Simulation summary

At the r2SCAN+rVV10 level, Tl2Mn2SbSe6 in C2/m shows a unit cell volume (22 atoms) of 564.3 Å³ and a volume per atom of 25.65 Å³.